First-principles data

When Ba3FeB3O9 (#148) is calculated with r2SCAN+U, the n(O 2p) per atom summed over filled states is 5.1 and the occupied O 2p band center relative to the valence band maximum is -2.60 eV. We ran r²SCAN on BaGaSn2 (P21/m) and found that its shear modulus G is 16.4 GPa, its E is 43.4 GPa, its Poisson's ratio σ is 0.32, its volumetric mass density is 6.06 g/cm³, its hydrostatic bulk modulus is 39.9 GPa and its universal anisotropy index A^U is 2.0.